First-principles data

CaCuGe2O6 in C2/c | r2SCAN meta-GGA (remark: elastically unstable) | elastic constant C44 44.3 GPa | elastic constant C55 41.1 GPa | elastic constant C66 -3.2 GPa | elastic constant C15 25.1 GPa | elastic constant C25 2.1 GPa | elastic constant C35 13.9 GPa
Cu2CdGeS2Se2 in Fmm2 | r2SCAN meta-GGA | lowest q = 0 optical phonon frequency ν_opt (minus sign if imaginary) 52.40 1/cm
Na₂HI in P4/mmm, tetragonal | DFT-LDA (remark: without LO-TO splitting) | highest Γ-point phonon frequency 334 1/cm
BaSeO₃ in P2₁/m, monoclinic | r2SCAN meta-GGA | constant-volume specific heat capacity at 298 K 0.378 J/g·K
La₂Zn₂Ga in C2/m, monoclinic | r2SCAN meta-GGA | maximum ρλ over the transport axes 37.7 ×10⁻¹⁶ Ω m² | degree of transport spin polarisation 2 %
BiMn₂Cl₈ in P1̄, triclinic | HSE06 hybrid DFT | max. abs. magnetic moment per Mn atom (within atomic spheres) 4.14 Bohr magnetons
Ni4GaGe3 in Pmc21 | r2SCAN meta-GGA | average volume per atom 13 Å3/atom
awaruite (Ni₃Fe), In-for-Ni substitution, 4.17% In | DFT (PBEsol) | DOS near E_F (about ±0.4 eV) 0.929 states/eV per atom | spin polarization P close to the Fermi level -61.63 % | total magnetization of the cell 36.47 Bohr magnetons | maximum spin magnetic moment on a single atom 2.881 Bohr magnetons